DFT results

| Compound | Space group | Theory | Result |
|---|---|---|---|
| YAg$_{5}$ | C2/m | DFT (r2SCAN) | per-atom electron population of the occupied Y(4d) states 2.2; band center ε_4d − E$_{F}$ of occupied Y states -2.51 eV; per-atom electron population of the occupied Ag(4d) states 9.8; band center ε_4d − E$_{F}$ of occupied Ag states -4.97 eV |
| MgYO$_{4}$ | Cm | DFT (r2SCAN) | lattice parameter a 6.582 angstrom; unit cell dimension b 3.586 angstrom; c-axis length 6.018 angstrom; ρ$_{calc}$ 4.161 g/cm^3; average nearest-neighbour interatomic distance 1.891 angstrom; average distance d$_{avg}$ from Mg to the 7 nearest atoms 2.233 angstrom |